crystal; space group; system; theory; remark; result; lab value
zircon TbVO4; -; electrons; r²SCAN+SOC; -; "Seebeck coefficient at 900 K (doping 1e+18 per cm³) -660 μV/K; Seebeck coefficient at 900 K (doping 1e+19 per cm³) -462 μV/K; Seebeck coefficient at 900 K (doping 1e+20 per cm³) -268 μV/K; Seebeck coefficient at 900 K (doping 1e+21 per cm³) -103 μV/K"; -
BAl3N2P2; P3m1; -; HISS; -; lowest optical phonon at the zone centre (negative if imaginary) -434.3 cm⁻¹; -
Co4Pt; Immm; -; PET-OMat-S (machine-learned potential); without LO-TO splitting; top optical phonon 236 cm-1; -
ordered Mg0.75Hg0.25S; Pmn21; V(Mg) defect, site 4b at 0.25 0.67 0.0; r²SCAN with HSE06 band edges; further charges may be stable; "unpaired electrons (charge +3) 1; unpaired electrons (charge +2) 0.00; unpaired electrons (charge -1) 1; unpaired electrons (charge -2) 0.00"; -
Mg2C; Fm-3m; -2.25% biaxial strain in the (001) plane; HSE; -; mean electron mass 0.26 m_e; -
Na3LiNiRuO6; C2; -; r²SCAN+U shifted to the HSE06 gap; -; "calculated onset above band gap 0.09 eV; onset of direct absorption at 10 per μm 2.46 eV; direct absorption at 589 nm 0.00 per μm; efficiency of an ideal solar cell 0.5 μm thick by direct absorption 12.6 %"; -
orthorhombic perovskite SrHfO3; Pnma; -; r²SCAN; -; "highest phonon frequency 814 cm-1; mean phonon frequency 298 cm-1; Debye temperature of the mean phonon frequency 572 K; widest phonon gap 112 cm-1; zero point energy 55.5 meV/atom; isochoric specific heat at 298 K 0.325 J/(g K)"; Debye temperature = 490 K (orthorhombic perovskite, ceramic, from elastic constants, 91% dense, ultrasonic pulse-echo)
La3NiGe2; Pnma; -; r²SCAN; -; "field gradient Vzz (Ni) 8.22 ×10²¹ V/m²; field gradient's asymmetry (Ni) 0.42; quadrupole coupling size (Ni) 32.2 MHz; highest NQR line (Ni) 16.6 MHz"; -
beta-Mg3As2; P-3m1; temperature: 900, bands: hse06, carriers: electrons, doping: 19; phonons at Γ and the response to a field (r²SCAN+rVV10); -; "static permittivity, as AMSET was given it 21.1; polar phonon's effective energy 32 meV"; -
Ba2YRuO6; Fm-3m; -; r²SCAN; -; "energy above hull 0.0 meV/atom; cohesive energy 5.91 eV/atom; density 6.40 g/cm³"; -
Y3AuAl3Sn2; P-62m; -; r²SCAN; -; "electrons per atom (filled shells, Sn 5s) 1.2; band centre from the Fermi level (filled shells, Sn 5s) -8.16 eV; electrons per atom (filled shells, Sn 5p) 3.0; band centre from the Fermi level (filled shells, Sn 5p) -2.98 eV"; -
LiSbAt4; C2/m; -; r²SCAN+rVV10; -; "nearest neighbours (Li–At) 3.05 Å; nearest neighbours (Sb–At) 3.09 Å"; -
Sc2AsTe; R-3m; -; r²SCAN; -; states at the Fermi level 0.47 per eV per atom; -
CoMn2O6; P-31m; -; r²SCAN+U+rVV10; -; "field gradient Vzz (Co) 12.3 ×10²¹ V/m²; field gradient's asymmetry (Co) 0.00; quadrupole coupling size (Co) 125 MHz; highest NQR line (Co) 26.8 MHz; field gradient Vzz (Mn) 2.28 ×10²¹ V/m²; field gradient's asymmetry (Mn) 0.00"; -
NiCu5Al4; P3m1; Sn(Al) defect (site 1 of 4), 8.33% Sn; HSE; doubtful: the cells may be in different spin or electronic states, so their differences needn't come from the stated change; density of states within about 0.4 eV of the Fermi level 0.262 states/eV per atom; -
C54-TiSi2; -; dilute Ta solute; r²SCAN; "it replaces Ti; with a chemical potential of -1.59 eV for the replaced atom"; heat of solution from its element -1.50 eV; -
ordered ZnTe0.5Se0.5; P-4m2; -; LAK; -; mean electron mass 0.13 m_e; -
Ti4Ag; I4/mmm; -; r²SCAN+SOC; -; energy of formation 0.0 eV/atom; -
ordered Mg0.5Zn0.5S; R3m; -3% biaxial strain in the (0001) plane; GGA-PBEsol; -; calculated smallest direct gap 2.435 eV; -
Mg8Ga2Ge; C2/m; -; r²SCAN; -; "field gradient Vzz (Ga) 4.88 ×10²¹ V/m²; field gradient's asymmetry (Ga) 0.34; quadrupole coupling size (Ga) 20.2 MHz; highest NQR line (Ga) 10.3 MHz; field gradient Vzz (Ge) -4.41 ×10²¹ V/m²; field gradient's asymmetry (Ge) 0.80"; -
LiSrSb; Pnma; holes; r²SCAN+SOC; The undoped crystal's own electrons and holes change the coefficient by 10 μV/K or more up to 10¹⁸ per cm³ at 900 K, and the second set's often at heavier doping and lower temperature too. Those values hang on the gap, and on giving electrons and holes the same relaxation time. r2SCAN usually makes a gap too narrow. HSE06 gives these bands a gap of 1.01 eV; highest power factor over relaxation time (with a coefficient of at least 100 microvolt per K, 300 K) 2.9 ×10¹⁰ W/(m K² s); -
Fd-3m LaNi2(111) on P63/mmc Nd(0001); -; -; r²SCAN+rVV10; -; "work of separation 2.00 J/m²; shortest distance across 2.79 Å; contact potential -0.02 eV"; -
CsBiSnBr6; P312; -; r²SCAN+rVV10; -; mean electron mass 0.86 m_e; -
BaSrTiS4; P21/m; V(S) defect, site 2e at 0.92 0.25 0.64; r²SCAN+rVV10 with HSE06 band edges; further charges may be stable; "zero phonon line (hole capture at charge +1) 2.30 eV; relaxation energy (hole capture at charge +1) 0.47 eV; mean phonon energy (hole capture at charge +1) 38 meV; lower bound on the Huang Rhys factor (hole capture at charge +1) 12.5; classical barrier to nonradiative capture (hole capture at charge +1) 1.76 eV; emission peak if radiative (hole capture at charge +1) 1.82 eV"; -
Ag2MoO4 (110) on an OsSi (110) substrate; -; -; r²SCAN+rVV10; -; "work of separation 2.26 J/m²; shortest distance across 1.68 Å; interface dipole -0.498 eV"; -
RbNdTe2; R-3m; -; r²SCAN+rVV10; -; "mean phonon frequency (Rb) 76 cm-1; mean phonon frequency (Nd) 96 cm-1; mean phonon frequency (Te) 92 cm-1"; -
MgHg2ZnTe4; R3m; R3m order with 30% unlike pairs; PBEsol+D3; doubtful: it includes the strain energy of another functional's geometry; energy of formation -0.3 eV/atom; -
Pd3In; Pm-3m; -1% uniaxial strain along [001]; mBEEF; -; volume 16 Å³/atom; -
NaCuI2; P3m1; -; r²SCAN; -; bulk modulus 23 GPa; -
Nb4Mn2Ir4NiPtAl4; I-42m; -; AM05; -; density of states within about 0.4 eV of the Fermi level 0.593 states/eV per atom; -
HgGa2Br6; C2/c; -; r²SCAN+rVV10; -; "field gradient Vzz (Ga) -10.2 ×10²¹ V/m²; field gradient's asymmetry (Ga) 0.60; quadrupole coupling size (Ga) 42.2 MHz; highest NQR line (Ga) 22.3 MHz"; -
cubic SrZrO3 (100) on a Si (110) substrate, fit 2; -; -; r²SCAN+rVV10; -; "work of separation 1.19 J/m²; shortest distance across 1.72 Å; interface dipole -4.21 eV"; -